Task: estimate the DFT-PBEsol result for the silver mercury aluminum oxide AgHg2AlO4 in I-42m.
Answer: unit-cell volume (Z = 2) 237.3 Å³ and volume per atom 14.83 Å³

Q: What does r2SCAN+rVV10 give for Sr3ZnNb2O9 in P-3m1?
A: The unit-cell volume (15 atoms) is 192.4 Å³.

Task: estimate the DFT (LDA) result for the strontium hafnium lead oxide SrHfPb2O6 in F-43m.
Answer: unit-cell volume 560.5 Å³, number of formula units Z 4 and volume per atom 14.01 Å³

Task: estimate the DFT-r2SCAN result for Cs6AgAuS2 in P-6m2.
Answer: unit-cell volume (Z = 1) 527.6 Å³

Task: estimate the DFT-HSE06 result for InSb2ScTe6 in Imm2 (remark: doubtful: it relaxed to a cell whose proportions differ from the given one's by over 8%).
Answer: unit-cell volume (Z = 2) 662.0 Å³ and volume per atom 33.10 Å³

Task: estimate the DFT-r2SCAN result for ReNi in P4/mmm.
Answer: unit-cell volume (Z = 1) 25.10 Å³

Q: What does PET-OMat-S (machine-learned potential) give for Pb3C2Ge in P3m1?
A: The unit-cell volume (Z = 1) is 141.0 Å³.

Task: estimate the DFT-PBEsol result for indium orthophosphate in I-4.
Answer: unit-cell volume (12 atoms) 209.1 Å³ and volume per atom 17.42 Å³

Q: What does DFT-r2SCAN give for rock-salt caesium fluoride in Fm-3m?
A: The unit-cell volume (8 atoms) is 217.4 Å³.

Q: What does DFT-HSE06 give for the barium holmium aluminum oxide Ba6Ho3AlO12 in P2/c?
A: The unit-cell volume (44 atoms) is 731.7 Å³.

Q: What does DFT-r2SCAN give for Ba6HfZr3O14 in Amm2?
A: The unit-cell volume is 767.9 Å³ and the number of atoms in the cell is 48.

Q: What does DFT-PBE give for carborundum in P6_3/mmc?
A: The unit-cell volume (4 atoms) is 33.96 Å³.

Task: estimate the DFT-PBEsol result for the Li-Ag-In compound Li2AgIn in F-43m.
Answer: unit-cell volume (16 atoms) 272.4 Å³

Q: What does CHGNet 0.3.0+D3(BJ) (machine-learned potential) give for anatase-type SnO2 in I41/amd?
A: The unit-cell volume is 167.7 Å³, the number of atoms in the cell is 12 and the volume per atom is 13.98 Å³.

Q: What does PET-OMat-S (machine-learned potential) give for S2SeTe3Zn6 in P31m?
A: The unit-cell volume is 304.6 Å³, the number of formula units Z is 1 and the volume per atom is 25.38 Å³.

Q: What does r2SCAN+rVV10 give for C16H13BrO in P-1?
A: The unit-cell volume (Z = 2) is 616.3 Å³.

Task: estimate the DFT-HSE06 result for La3Y5O12 in Pm.
Answer: unit-cell volume 277.0 Å³ and number of atoms in the cell 20

Q: What does r2SCAN+rVV10 give for C12H18S6 in R-3?
A: The unit-cell volume (hexagonal axes, 108 atoms) is 1121 Å³.

Q: What does r2SCAN+U give for beta-LVOP?
A: The unit-cell volume (32 atoms) is 335.0 Å³.

Q: What does SOGGA give for the Mo-Sn compound Mo5Sn in Cmmm?
A: The unit-cell volume (12 atoms) is 190.7 Å³.

Task: estimate the MACE-MPA-0 (machine-learned potential) result for disodium telluride in Pnma.
Answer: unit-cell volume (Z = 4) 356.7 Å³ and volume per atom 29.73 Å³

Task: estimate the DFT-r2SCAN result for the barium strontium oxide BaSrO4 in I422.
Answer: unit-cell volume 180.9 Å³ and number of formula units Z 2

Q: What does DFT-r2SCAN give for the mercury zinc tin telluride HgZn2Sn2Te5 in Imm2?
A: The unit-cell volume is 557.6 Å³ and the number of atoms in the cell is 20.

Q: What does DFT-PBE give for CuVO2S in P4/mmm?
A: The unit-cell volume (Z = 1) is 66.01 Å³.